Im-3m Na(110) on F-43m ZnSe(110) by r2SCAN+rVV10 → shortest film–substrate distance 2.82 Å, dipole potential step across the interface -1.23 eV